First-principles data

PBEsol predicts that Hf2N2S (P-3m1, trigonal) (at a pressure of 3 GPa) has a relative volume variation of -1.593 %.
PBEsol gives ε-zirconium dihydride (at a pressure of 16 GPa) a relative volume variation of -9.220 %.
PBEsol gives alpha-diplatinum silicide (at a pressure of 1.5 GPa) a relative volume variation of -0.648 %.
PBEsol predicts that rutile-type ruthenium dioxide (at a pressure of 3 GPa) has a relative volume variation of -1.046 %.
PBEsol gives ordered Ga0.5Al0.5N (R3m, rhombohedral) (at a pressure of 4.5 GPa) a relative volume variation of -2.175 %.
PBEsol predicts that low quartz (silica) (at a pressure of 8 GPa) has a relative volume variation of -15.15 %.
PBEsol predicts that hexagonal zinc sulfide (at a pressure of 16 GPa) has a relative volume variation of -13.54 %.